According to r²SCAN, the (011̄5) face of Co5 Ga1 Mn4 in R3̄m, rhombohedral has a surface energy of 2.18 J/m2.

According to r2SCAN+rVV10, the (110) face of Se1 Ti2 in Pnnm, orthorhombic has a surface energy of 1.71 J/m2.

At the r²SCAN level, the (110) face of Mg1 Ni1 O4 Sn1 in Imma, orthorhombic (remark: may be polar) shows a surface energy of 1.50 J/m2.

At the r²SCAN level, the (10-1) surface of Mg4Ti5SnO16 in Cm shows a surface energy of 1.15 J/m2.

At the r²SCAN level, the (110) face of ordered MgSe₀.₂S₀.₈ in I4/mmm, tetragonal shows a surface energy of 0.44 J/m2.

According to r²SCAN, the (101) face of In1 Ir2 Nb2 in P4/mbm, tetragonal (9.6 Å thick layer) has a surface energy of 2.22 J/m2.

At the r²SCAN level, the (111) face of Bi2 Rb3 Tl3 in Cmcm, orthorhombic (remark: perhaps lowered by a distortion) shows a surface energy of 0.16 J/m2.

According to r2SCAN+U, the (010) face of Tutton salt Rb₂Mn(SO₄)₂·6H₂O (O-terminated, with H beneath) has a surface energy of 0.32 J/m2.

According to r2SCAN+rVV10, the (101̄1) face of S1 Si3 Te2 in P3̄m1, trigonal (remark: perhaps lowered by a distortion) has a surface energy of 0.14 J/m2.

According to r²SCAN, the (101) face of Al2 Mg1 Te4 in I4̄, tetragonal has a surface energy of 0.47 J/m2.

At the r2SCAN+U level, the (104̄) face of V(CO₃)₂ (vanadium(IV) carbonate) in P2₁/c, monoclinic (O-terminated, with O and O beneath) shows a surface energy of 0.41 J/m2.

According to r²SCAN, the (0001) face of ordered Mn₅Sn₁.₅Si₁.₅ in P6̄2m, hexagonal has a surface energy of 0.94 J/m2.

At the r2SCAN+rVV10 level, the (001) face of monoclinic dicopper tin trisulfide shows a surface energy of 0.48 J/m2.

According to r2SCAN+rVV10, the (0001) surface of Ni3AuSb8 in R-3 (7.3 Å film) has a surface energy of 1.30 J/m2.

According to r2SCAN+rVV10, the (111) face of Co1 In2 in Fddd, orthorhombic has a surface energy of 0.96 J/m2.

At the r²SCAN level, the (101̄3) face of hexagonal dicobalt germanide in P6₃/mmc, hexagonal (remark: perhaps lowered by a distortion) shows a surface energy of 1.47 J/m2.